DFT results

DFT (PBE) run on Er2Ge2Mg (space group P4/mbm, no. 127) finished: unit cell volume (10 atoms) = 219.2 Å³, volume per atom = 21.92 Å³
r²SCAN+D4 run on chalcopyrite GaLiTe2 (space group I-42d, no. 122) finished: unit cell volume (16 atoms) = 473.0 Å³, volume per atom = 29.56 Å³
DFT-LDA run on GeSiSn2 (space group Cm, no. 8) finished: unit cell volume (8 atoms) = 175.2 Å³, volume per atom = 21.90 Å³
hybrid DFT (HSE06) run on Ag2MgSe4Si (space group I-42m, no. 121) finished: unit cell volume (Z = 2) = 372.1 Å³, volume per atom = 23.26 Å³
DFT (r2SCAN) run on Fe2Li2MnO5 (space group C2, no. 5) finished: unit cell volume = 447.2 Å³, number of atoms in the cell = 40, volume per atom = 11.18 Å³
DFT (r2SCAN) run on CdMg3Te4 (space group P-43m, no. 215) finished: unit cell volume = 273.1 Å³, number of atoms in the cell = 8, volume per atom = 34.13 Å³
DFT (PBE) run on anti-NiAs-type NNb finished: unit cell volume (Z = 2) = 43.11 Å³
PET-MAD-S 1.6 (machine-learned potential) run on GeSiTi2 (space group Pmmm, no. 47) finished: unit cell volume = 60.66 Å³, number of formula units Z = 1, volume per atom = 15.16 Å³
SCAN run on GeSi2 (space group P-3m1, no. 164) finished: unit cell volume = 125.2 Å³, number of formula units Z = 2
r²SCAN+rVV10 run on Ba2Hg5Sn3 (space group Ibam, no. 72) finished: unit cell volume = 1148 Å³, number of formula units Z = 4
DFT (r2SCAN) run on Ca4Ge3Mg4Si (space group I4mm, no. 107) finished: unit cell volume (24 atoms) = 563.9 Å³
rVV10 run on SeSn2Te3 (space group P3m1, no. 156) finished: unit cell volume = 377.2 Å³, number of formula units Z = 2, volume per atom = 31.43 Å³
DFT (r2SCAN) run on CuNiO3 (space group R3c, no. 161) finished: unit cell volume (hexagonal axes) = 274.5 Å³, number of atoms in the cell = 30
DFT-LDA run on AuOsSc2 (space group P4/mmm, no. 123) finished: unit cell volume = 68.19 Å³, number of formula units Z = 1
r²SCAN0 run on Cs2LiCl3 (space group Pnma) finished: unit cell volume = 799.9 Å³, number of formula units Z = 4
r²SCAN+D3(BJ) run on Cd3SeTe3Zn (space group R3m, no. 160) finished: unit cell volume (hexagonal axes) = 751.4 Å³, number of formula units Z = 3, volume per atom = 31.31 Å³